## Co2NiAl5 (#107), uniaxial strain ∥ [100]: +2.4%, transverse dimensions constant
r2SCAN meta-GGA results
electronic DOS in a window of about ±0.2 eV centered on the Fermi energy: 0.507 states/eV per atom
elastic strain energy: 5.953 meV/atom
σ (uniaxial, tension positive): 6.498 GPa

## Zr3NbN2 (#38)
WC results
electronic DOS in a window of about ±0.2 eV centered on the Fermi energy: 0.436 states/eV per atom

## Mo3Cd (#223)
r2SCAN meta-GGA results
electronic DOS in a window of about ±0.2 eV centered on the Fermi energy: 0.565 states/eV per atom

## Zr4P3O (#65), strained +3.6% in shear between [001] and [010]
DFT (PBEsol) results
electronic DOS in a window of about ±0.2 eV centered on the Fermi energy: 0.514 states/eV per atom
elastic strain energy: 3.250 meV/atom
shearing stress: 1.796 GPa

## MgRh2Al(110) slab (#123), 8.5-Å-thick slab
HSE06 hybrid DFT results
electronic DOS in a window of about ±0.2 eV centered on the Fermi energy: 0.402 states/eV per atom

## CaF2-type iron disilicide, biaxially strained by +1.5% in the (111) plane
WC results
electronic DOS in a window of about ±0.2 eV centered on the Fermi energy: 0.853 states/eV per atom
average Fermi velocity: 4.066 10⁵ m/s

## CdSnSe2 (#123), constrained to the PbSnSe2 lattice
SCAN results
electronic DOS in a window of about ±0.2 eV centered on the Fermi energy: 0.167 states/eV per atom
average Fermi velocity: 6.931 10⁵ m/s

## Hf4C2SbTe (#187)
HSE06 hybrid DFT results
electronic DOS in a window of about ±0.2 eV centered on the Fermi energy: 0.258 states/eV per atom

## La2MnFe3As4 (P-4m2)
DFT (PBEsol) results
remark: not the ground state
electronic DOS in a window of about ±0.2 eV centered on the Fermi energy: 0.973 states/eV per atom
spin polarisation in the vicinity of the Fermi level: 9.64 %
highest spin magnetic moment among all atomic sites: 2.858 μ_B

## MnRh3Ga2 (#164)
HSEsol results
electronic DOS in a window of about ±0.2 eV centered on the Fermi energy: 0.156 states/eV per atom
spin polarisation in the vicinity of the Fermi level: -9.42 %
highest spin magnetic moment among all atomic sites: 4.206 μ_B

## CrCo7 (#123), biaxially strained by +1.5% in the (001) plane
r2SCAN meta-GGA results
electronic DOS in a window of about ±0.2 eV centered on the Fermi energy: 0.838 states/eV per atom
spin polarisation in the vicinity of the Fermi level: 5.99 %
highest spin magnetic moment among all atomic sites: 2.660 μ_B

## Sr2TiRuO6 (Fm-3m)
r2SCAN+SOC results
electronic DOS in a window of about ±0.2 eV centered on the Fermi energy: 0.210 states/eV per atom
highest spin magnetic moment among all atomic sites: 1.432 μ_B
largest orbital moment magnitude on any atom: 0.030 μ_B

## Hf2PdNi3Al2 (#156), uniaxial strain ∥ [11-20]: -1.5%, transverse dimensions constant
DFT (PBEsol) results
electronic DOS in a window of about ±0.2 eV centered on the Fermi energy: 0.591 states/eV per atom
elastic strain energy: 3.116 meV/atom
σ (uniaxial, tension positive): -4.136 GPa

## Co2Pt2Cu3 (#12), biaxially strained by -0.75% in the (001) plane
r2SCAN meta-GGA results
electronic DOS in a window of about ±0.2 eV centered on the Fermi energy: 0.626 states/eV per atom
spin polarisation in the vicinity of the Fermi level: -50.41 %
highest spin magnetic moment among all atomic sites: 1.988 μ_B

## Zr3In2Al (P4/mmm)
LDA+SOC results
electronic DOS in a window of about ±0.2 eV centered on the Fermi energy: 0.792 states/eV per atom

## Sc5NiAg4(110) slab (#123), 9.3-Å-thick slab
DFT-LDA results
electronic DOS in a window of about ±0.2 eV centered on the Fermi energy: 0.984 states/eV per atom

## Ti5Te (#12)
SOGGA results
electronic DOS in a window of about ±0.2 eV centered on the Fermi energy: 1.176 states/eV per atom

## HfZr2PtAu2Al3 (#38)
DFT (PBEsol) results
electronic DOS in a window of about ±0.2 eV centered on the Fermi energy: 0.374 states/eV per atom

## Mg3Ir2RuIn3 (#189)
DFT (PBEsol) results
electronic DOS in a window of about ±0.2 eV centered on the Fermi energy: 0.693 states/eV per atom
arithmetic mean of the Voigt and Reuss shear moduli: 35.88 GPa
VRH-averaged elastic modulus E: 97.89 GPa
elastic constant C11: 197.8 GPa
elastic constant C12: 93.83 GPa
elastic constant C13: 92.62 GPa

## Ag2CuAl4 (#123)
r2SCAN meta-GGA results
electronic DOS in a window of about ±0.2 eV centered on the Fermi energy: 0.253 states/eV per atom

## BaPtInSn2 (Imm2), +1.6% biaxial strain in the (001) plane
r2SCAN+D3(BJ)+SOC results
electronic DOS in a window of about ±0.2 eV centered on the Fermi energy: 0.406 states/eV per atom
elastic strain energy: 3.691 meV/atom
mean in-plane normal stress in the tension-positive convention: 1.442 GPa

## NbRu5Al4(101) slab (#123), 8.9-Å-thick slab
HSE06 hybrid DFT results
electronic DOS in a window of about ±0.2 eV centered on the Fermi energy: 0.284 states/eV per atom

## VP4 (vanadium tetraphosphide) (#15)
r2SCAN+rVV10 results
electronic DOS in a window of about ±0.2 eV centered on the Fermi energy: 0.451 states/eV per atom

## La2AuCuGe2 (#156)
HSE06 hybrid DFT results
electronic DOS in a window of about ±0.2 eV centered on the Fermi energy: 0.265 states/eV per atom